Simulation summary

Formula	Symmetry	System	Functional	Remark	Result	experimental value
CH$_{4}$N$_{4}$O$_{2}$	Fdd2	-	r2SCAN+rVV10 shifted to the HSE06 gap	-	n (E ∥ a, λ = 589 nm) 1.84; refractive index n along [010] at λ = 589 nm 2.01; index of refraction for c-polarized light (589 nm) 1.58	-
Cd4SiS6	Cc	holes	r2SCAN + SOC	-	absolute Seebeck coefficient S(T = 900 K) at doping level N = 1e+18 cm⁻³ 767 μV/K; absolute Seebeck coefficient S(T = 900 K) at doping level N = 1e+19 cm⁻³ 569 μV/K; absolute Seebeck coefficient S(T = 900 K) at doping level N = 1e+20 cm⁻³ 372 μV/K; absolute Seebeck coefficient S(T = 900 K) at doping level N = 1e+21 cm⁻³ 185 μV/K	-
La$_{4}$SiN$_{2}$	Cmcm	-	r²SCAN	-	average partial charge on lanthanum by Bader partitioning 1.38 e; average partial charge on silicon by Bader partitioning -1.93 e; average partial charge on nitrogen by Bader partitioning -1.80 e	-
alpha-Zn3P2	P42/nmc	on the r2SCAN structure	an optimally tuned hybrid with spin-orbit coupling	-	calculated E$_{gap}$ 1.2 eV	band gap 1.5 eV
WV$_{2}$TiN$_{4}$	P3m1	-	r²SCAN	-	V/N 9 Å3/atom	-
Pd$_{8}$RhV$_{2}$	C2/m	-	r²SCAN	-	zz component of the V electric-field-gradient tensor in its principal axis system -1.07 ×10²¹ V/m²; quadrupole asymmetry parameter for vanadium 0.41; abs(C$_{Q}$) for V 1.34 MHz; highest ν$_{NQR}$(V) 0.282 MHz; zz component of the Rh electric-field-gradient tensor in its principal axis system 2.38 ×10²¹ V/m²; quadrupole asymmetry parameter for rhodium 0.53	-
Y2InN	P63/mmc	-	r²SCAN	metallic, and in good metals electrons carry most of the heat	electronic thermal conductivity from the Wiedemann–Franz law at room temperature 14 W m-1 K-1; K/G 1.62; longitudinal wave velocity 5.23 km s⁻¹; transverse sound velocity 3.04 km s⁻¹; mean sound speed 3.38 km s⁻¹; Θ$_{D}$ 363 K; glass limit of κ$_{lat}$ 0.82 W m-1 K-1	-
B$_{5}$N$_{2}$PAs$_{2}$	Cm	Vac$_{\mathrm{N}}^{0}$ (site 1 of 2), periodic cell with 30 atoms	GW (G₀W₀@r2SCAN)	-	calculated largest E$_{g}$ near the Fermi energy 0.583 eV; calculated HOMO-LUMO energy gap ΔE$_{HL}$ 0.491 eV	-
SrPbF6	R-3	-	PBEsol	-	Hill shear modulus 16.67 GPa; Young's modulus (Voigt–Reuss–Hill average) 44.41 GPa; single-crystal elastic constant C11 69.13 GPa; single-crystal elastic constant C12 34.91 GPa; single-crystal elastic constant C13 19.85 GPa	-
Tl$_{2}$PdSr	Cmcm	-	r²SCAN	-	shear modulus G 11.0 GPa; E-modulus 30.6 GPa; Poisson ratio 0.39; theoretical density 9.68 g/cc; incompressibility K 39.5 GPa; universal anisotropy factor A$_{U}$ 15	-
MoSe$_{2}$	P4$_{2}$/mnm	-	r²SCAN	-	softest optical mode frequency at q = 0 (negative if unstable) -45.05 cm^-1	-
Nb$_{5}$Ta$_{4}$Ti$_{2}$	P$\bar{1}$	-	r²SCAN	-	bulk modulus B$_{0}$ 172 GPa	-
SrGe on Ge (111)	-	-	r2SCAN with HSE06 band edges	-	Schottky barrier height for electrons 0.74 eV; Schottky barrier height for holes -0.09 eV	-
LaIr3Pd2	P6/mmm	-	r²SCAN	-	La 5d PDOS at E$_{F}$ (states/eV/La atom) 0.19; La 4f PDOS at E$_{F}$ (states/eV/La atom) 0.053; Ir 5d PDOS at E$_{F}$ (states/eV/Ir atom) 1.12; Pd 4d PDOS at E$_{F}$ (states/eV/Pd atom) 0.32	-
Zn$_{2}$AgCo	P4/mmm	-	r²SCAN	-	calculated E$_{gap}$ 0.0 eV	-
SnPd$_{6}$Zr	P4/mmm	-	r²SCAN	-	ΔE$_{f}$ -0.7 eV atom⁻¹	-